| Formula | Symmetry | System | Theory | Remark | Result | observed |
|---|---|---|---|---|---|---|
| SrZrSeO6 | P312 | - | HSE | - | theoretical smallest direct gap 3.863 eV | - |
| BePb₃STe₃ | R3m, No. 160 | - | TASK | - | theoretical smallest direct gap 1.755 eV | - |
| Zn₂Mg₂SeTe₃ | R3m, No. 160 | - | evGW@r2SCAN | - | theoretical smallest direct gap 3.095 eV | - |
| stannite-type Cu₂HgGeS₄ | - | - | PBE0 | - | theoretical smallest direct gap 1.881 eV | Cu2HgGeS4 (high-temperature orthorhombic, Pmn21): band gap = 1.6 eV |
| KLi₂PO₃S | Cm, No. 8 | - | M05-2X | - | theoretical smallest direct gap 9.080 eV | - |
| TiPtSi | F4̄3m, No. 216 | at 12 GPa | HSE | - | theoretical smallest direct gap 2.744 eV | - |
| CoCu₃C₆N₆ | P3̄1m, No. 162 | - | PBEsol+U | - | theoretical smallest direct gap 3.607 eV | - |
| ordered Sn₀.₁₂₅Ge₀.₁₂₅Si₀.₇₅ | Cm, No. 8 | - | GFN1-xTB (tight binding) | doubtful: the gap is so narrow that the bands may be crossed or inverted | theoretical smallest direct gap 0.347 eV | - |
| NaInSiO₄ | I4̄, No. 82 | - | SCAN0 | - | theoretical smallest direct gap 5.894 eV | - |
| C₉H₇N₅ | P1̄, No. 2 | at 4.5 GPa | GW (G₀W₀@r2SCAN) | - | theoretical smallest direct gap 5.707 eV | - |
| Pb₆Zn₄Se₂TeS₇ | Pm, No. 6 | - | HSE | - | theoretical smallest direct gap 1.369 eV | - |
| NaAlS₂ | P3̄m1, No. 164 | - | HSE | - | theoretical smallest direct gap 4.268 eV; hole mass (harmonic mean over directions) 0.707 m_e | - |